{"formula": "AgHf", "sg": "P4/nmm", "xc": "DFT (r2SCAN)", "net moment [μB per atom]": 0.0}
{"formula": "GeNaP", "sg": "R3m", "xc": "r2SCAN+rVV10", "net moment [μB per atom]": 0.0}
{"formula": "Cs₂F₆RbTl", "sg": "Fm-3m", "xc": "DFT (r2SCAN)", "net moment [μB per atom]": 0.0}
{"formula": "KCaSiB7", "sg": "Pmc21", "xc": "DFT (r2SCAN)", "net moment [μB per atom]": 0.0}
{"formula": "Co₄O₁₁P₂", "sg": "P-1", "xc": "r2SCAN+U", "net moment [μB per atom]": 0.0}
{"formula": "Na₄S₄Ti", "sg": "I-42m", "xc": "r2SCAN+rVV10", "net moment [μB per atom]": 0.0}
{"formula": "ScBi3", "sg": "R-3m", "xc": "r2SCAN+rVV10", "net moment [μB per atom]": 0.0}
{"formula": "Ta₃Te₄", "sg": "P6₃/m", "xc": "r2SCAN+rVV10", "net moment [μB per atom]": 0.0}
{"formula": "Pt₂RhSr₃", "sg": "P6₃/mcm", "xc": "DFT (PBEsol)", "net moment [μB per atom]": 0.0}
{"formula": "F₇Fe₃Hg₂O₂", "sg": "C2/m", "xc": "PBE+U", "net moment [μB per atom]": 0.0}
{"formula": "Y2CAt2", "sg": "R-3m", "xc": "r2SCAN+rVV10", "net moment [μB per atom]": 0.0}
{"formula": "pyrite-type Bi₂Pt", "xc": "DFT (r2SCAN)", "net moment [μB per atom]": 0.0}
{"formula": "CsCuSe", "sg": "Cmcm", "xc": "HSE06+D3", "net moment [μB per atom]": 0.0}
{"formula": "vacancy-ordered double perovskite Br₆Rb₂Sn", "sg": "Fm-3m", "xc": "DFT (r2SCAN)", "net moment [μB per atom]": 0.0}
{"formula": "Ba2LuTaO6", "sg": "Fm-3m", "xc": "DFT (r2SCAN)", "net moment [μB per atom]": 0.0}
{"formula": "BrCsMg₂Se₂", "sg": "Pmc2₁", "xc": "r2SCANh", "net moment [μB per atom]": 0.0}
{"formula": "Cl₆MgNiTl₂", "sg": "P-3m1", "xc": "r2SCAN+rVV10", "net moment [μB per atom]": 0.0}
{"formula": "Np3Co2Si4", "sg": "C2/m", "xc": "DFT (r2SCAN)", "net moment [μB per atom]": 0.0}
{"formula": "AsOSe₂Y", "sg": "C2/c", "xc": "DFT (r2SCAN)", "net moment [μB per atom]": 0.0}
{"formula": "Cs2UO4", "sg": "I4/mmm", "xc": "r2SCAN+rVV10", "net moment [μB per atom]": 0.0}
{"formula": "Cl₆FeNaTc", "sg": "C2", "xc": "r2SCAN+U", "remark": "the magnetic order is undecided", "net moment [μB per atom]": 0.2}
{"formula": "Rb₃TaTe₄", "sg": "I-43m", "xc": "DFT (r2SCAN)", "net moment [μB per atom]": 0.0}
{"formula": "CsNaSb₂Se₄", "sg": "P2/c", "xc": "r2SCAN+rVV10", "net moment [μB per atom]": 0.0}
{"formula": "ThMn2GaGe", "sg": "P4/nmm", "xc": "DFT (r2SCAN)", "net moment [μB per atom]": 0.0}
{"formula": "Hf₂SSi₂Te", "sg": "P4mm", "xc": "r2SCAN+rVV10", "net moment [μB per atom]": 0.0}
{"formula": "P₂S₆Th", "sg": "P4₂/m", "xc": "DFT (r2SCAN)", "net moment [μB per atom]": 0.0}
{"formula": "Mg₂SiZn₃", "sg": "P6₃/mmc", "xc": "DFT (r2SCAN)", "net moment [μB per atom]": 0.0}
{"formula": "CaLiO₄V", "sg": "Imma", "xc": "DFT (r2SCAN)", "net moment [μB per atom]": 0.0}
{"formula": "BrClCs₆Po₂", "sg": "P4mm", "xc": "r2SCAN+rVV10", "net moment [μB per atom]": 0.0}
{"formula": "LiYRh4B4", "sg": "F222", "xc": "DFT (PBE)", "net moment [μB per atom]": 0.0}
{"formula": "RbGaH2", "sg": "I41/amd", "xc": "DFT (r2SCAN)", "net moment [μB per atom]": 0.0}
{"formula": "MnO", "sg": "I-4m2", "xc": "r2SCANh", "net moment [μB per atom]": 0.0}